Simulation summary

Compound, Space group, Functional, Cell volume V (Z = 2) [Å³]
orthorhombic Hg₃K₃Rb₃Te₂Se, "Imm2, #44", DFT (r2SCAN), 871.0